Task: estimate the r2SCAN with HSE06 band edges result for platinum silicide in contact with indium phosphide (001) (remark: this method failed a lab check: a barrier's change between two contacts on one III–V crystal; this method failed a lab check: a barrier's change between two nitrides or other such compounds on Si or Ge).
Answer: electron barrier height 0.44 eV and hole barrier height 0.90 eV

Q: What does r2SCAN with HSE06 band edges give for V on Ga2AsP(110) (remark: this method failed a lab check: a barrier's change between two contacts on one III–V crystal; this method failed a lab check: a barrier's change between two nitrides or other such compounds on Si or Ge)?
A: The electron barrier height is 1.03 eV and the hole barrier height is 0.775 eV.

Task: estimate the r2SCAN with hybrid band edges result for amorphous SiO2 on Si3Ge (remark: a learned potential made the glass; this method failed its lab check).
Answer: CBM of the insulator relative to the semiconductor 3.341 eV and VBM of the semiconductor relative to the insulator 5.574 eV

Q: What does r2SCAN+rVV10 with HSE06 band edges give for Pm-3m CuAu3(111) on Pn-3m SiC2N4(111) (remark: this method failed a lab check: a barrier's change between two metals on one substrate)?
A: The electron barrier height is 3.63 eV and the hole barrier height is 1.93 eV.